Formula & Symmetry & Theory & Result \\
\hline
IrB & P$\bar{6}$m2 & DFT (PBEsol) & cell volume 21.32 Å³; number of atoms in the cell 2 \\
TlNbO$_4$ & P2/c & HSE06 hybrid DFT & unit cell volume (12 atoms) 152.4 Å³ \\
Mo$_3$CrC$_4$ & Imm2 & r2SCAN meta-GGA & conventional cell volume 158.4 Å³; number of atoms in the cell 16 \\
CuPtO2 & Pmmm & r²SCAN+U & volume of the conventional unit cell (Z = 1) 47.76 Å³ \\
Cu3AsSe4 & Pmn21 & r2SCAN meta-GGA & cell volume 341.4 Å³; number of atoms in the cell 16 \\
Cu4SeS3 & R-3m & r²SCAN+rVV10 & volume of the conventional unit cell (hexagonal axes) 855.8 Å³; number of formula units Z 6 \\
LiCuAl$_2$Se$_4$ & I$\bar{4}$ & MS0 & unit cell volume (Z = 2) 355.1 Å³; volume per atom 22.19 Å³ \\
GaN & P4$_2$/mnm & Tersoff (force field) & unit cell volume (8 atoms) 97.53 Å³ \\
HgBe$_3$S$_2$Se$_2$ & Cmm2 & MACE-MPA-0 (machine-learned potential) & cell volume (Z = 2) 302.7 Å³ \\
Rb$_2$HfI$_6$ & P4/mnc & r²SCAN+rVV10 & volume of the conventional unit cell 749.2 Å³; number of formula units Z 2 \\
B2 CoAl & Pm$\bar{3}$m & WC & cell volume (Z = 1) 22.70 Å³ \\
K$_2$Sm$_2$PaSe$_6$ & C2/m & r²SCAN+rVV10 & unit cell volume 706.9 Å³; number of formula units Z 2 \\
Hf$_3$CoNi$_2$Si$_3$ & P3m1 & r2SCAN meta-GGA & unit cell volume 145.5 Å³; number of formula units Z 1 \\
Cu3BiSe4 & Pmn21 & DFT (PBEsol) & cell volume V (Z = 2) 363.4 Å³ \\
CsLiTa$_2$O$_6$ & R3m & DFT (PBEsol) & unit cell volume (hexagonal axes) 397.3 Å³; number of formula units Z 3; volume per atom 13.24 Å³ \\
Pb2MgSn2S5 & R-3m & r2SCAN meta-GGA & unit cell volume (hexagonal axes, 30 atoms) 723.0 Å³ \\
L12 MgAg$_3$ & Pm$\bar{3}$m & DFT (PBEsol) & cell volume V (Z = 1) 67.88 Å³ \\
Rb3TiOF5 & I4mm & r2SCAN meta-GGA & cell volume V 376.6 Å³; number of formula units Z 2 \\
Ni$_6$Si$_4$P & P2$_1$/m & DFT (PBE) & unit cell volume (Z = 2) 267.3 Å³; volume per atom 12.15 Å³ \\
Cs$_4$CdAs$_2$ & R$\bar{3}$m & vdW-DF3-opt2 & cell volume (hexagonal axes, 21 atoms) 983.0 Å³ \\
CsCl-type PtAl & - & PET-OMat-S (machine-learned potential) & conventional cell volume 29.52 Å³; number of formula units Z 1 \\
CoMnNi4 & Pm & DFT (PBEsol) & volume of the unit cell (6 atoms) 63.72 Å³; volume per atom 10.62 Å³ \\
GeBi$_2$Te$_4$ & R$\bar{3}$m & DFT-LDA & unit cell volume (hexagonal axes, 21 atoms) 651.1 Å³ \\
Sc3VO6 & Ia-3 & r²SCAN+U & cell volume V (Z = 8) 922.4 Å³; volume per atom 11.53 Å³ \\